Calculations on lead zirconium titanium oxide (Pb3Zr2TiO9) in P3m1, trigonal with r²SCAN yield a K_0 of 129 GPa.
With PET-OMat-S (machine-learned potential), we obtain for intermetallic Ru2CuAl in P4/mmm, tetragonal a K_0 of 202 GPa.
With r²SCAN, we obtain for LiSbO2 in C2/c, monoclinic a K_0 of 25 GPa.
Calculations on RhInSn in I4/mmm with r²SCAN yield a K_0 of 99 GPa.
Calculations on silver beryllium tin sulfide (Ag2BeSnS4) in I-4, tetragonal with r²SCAN yield a K_0 of 66 GPa.
With r2SCAN+U, we obtain for calcium iron oxide (Ca4FeO5) in C2/m, monoclinic a K_0 of 123 GPa.
Calculations on ZnSr2SbN in P21/m, monoclinic with r2SCAN+rVV10 yield a K_0 of 52 GPa.
Calculations on intermetallic Sc5Al in Cmmm, orthorhombic with r²SCAN yield a K_0 of 62 GPa.